{"compound": "As_Ge substitutional impurity at the TiGe2(010)∥Ge(001) interface", "system": "1.24·10¹⁴ at./cm²", "method": "HSE06 hybrid DFT", "remark": "an idealized interface; the same calculation in r2SCAN failed its lab check", "change in n-type Schottky barrier height (doped − undoped) [eV]": 0.00}
{"compound": "Ga in place of Si at the interface of Sc3Si5(11-20) on Si(001)", "system": "0.56×10¹⁴ per cm²", "method": "r2SCAN meta-GGA", "remark": "an idealized interface; this method failed its lab check", "change in n-type Schottky barrier height (doped − undoped) [eV]": 0.05}
{"compound": "type-A CoSi2(111)/Si(111) contact with Pt dopant on the interfacial Co site", "system": "1.95·10¹⁴ at./cm²", "method": "HSE06 hybrid DFT", "remark": "another sort of site lies lower; an idealized interface; the same calculation in r2SCAN failed its lab check", "change in n-type Schottky barrier height (doped − undoped) [eV]": 0.03}